When La3RhAg in Pnma is calculated with r2SCAN meta-GGA, the nearest-neighbour bond length d(La–Rh) is 2.56 Å and the nearest-neighbour bond length d(La–Ag) is 3.27 Å. We ran r2SCAN+rVV10 on Cs2MnTiTe4 in Fddd and found that its nearest-neighbour bond length d(Ti–Te) is 2.62 Å, its nearest-neighbour bond length d(Mn–Te) is 2.70 Å and its nearest-neighbour bond length d(Cs–Te) is 3.89 Å.